According to r2SCAN+rVV10, Sr2Ta2O7(010) (Cmcm) deposited on CuGaSe2(110) (I-42d) has a separation work of 0.795 J m⁻², a shortest film–substrate distance of 1.97 Å and a dipole-induced potential shift at the interface of -1.44 eV.

At the r2SCAN+U, with HSE06's ε∞ level, Ca3Fe2Zr2SiO12 (I41/acd) shows an εs of 14.3.

According to HSE06, a B–N defect pair (B_Al–N_i) in wurtzite aluminium nitride has an acceptor ionization energy (0/-1) of 2.75 eV and a (0/-1) level's depth below the conduction band minimum of 2.85 eV.

According to r²SCAN, Pd3As2 (Ibam) has a reflectance at a wavelength of 450 nm of 56 %, a reflectance at a wavelength of 550 nm of 60 %, a reflectance at a wavelength of 633 nm of 60 % and a reflectance at a wavelength of 650 nm of 60 %.

At the r²SCAN level, ZnBeO2 (I-42d) shows a splitting of the top two valence bands of 0.13 eV.

At the PBEsol level, Ca4Ga8SnGe3 (I4/mmm) shows a V/N of 20.0 Å3/atom.

According to HSE06 + SOC, mobile holes (h⁺) in Cd2GeSiAs4 (I-4) has a peak relaxation-time-normalized power factor at 300 K of 8.2 ×10¹⁰ W/(m K² s), a peak relaxation-time-normalized power factor at 600 K of 28 ×10¹⁰ W/(m K² s) and a peak relaxation-time-normalized power factor at 900 K of 50 ×10¹⁰ W/(m K² s).

At the PBEsol level, a (100) slab of marcasite-type osmium ditelluride (10.5 Å thick layer) shows a surface energy γ of 1.78 J m⁻².

At the r2SCAN+rVV10 level, Fr2MoO2S2 (C2/c) shows a first-neighbor distance r(Mo–O) of 1.75 Å, a first-neighbor distance r(Mo–S) of 2.22 Å and a first-neighbor distance r(Fr–O) of 3.07 Å.

At the r2SCAN+rVV10 level, Cs3YNp2Se6 (C2/m) shows an energy above the convex hull of 2 meV per atom, an E_coh of 4.61 eV/atom, a D_calc of 5.96 g/cm^3 and a formation energy with SOC of -1.846 eV/atom.

According to PBEsol, AgBi2F8 (C2/m) has a formation enthalpy of -2.07 eV/atom.

At the r²SCAN level, NdClF2 (Cmcm) (remark: 4f levels left out) shows an energy above the convex hull of 0.0 meV per atom and a D_calc of 5.17 g/cm^3.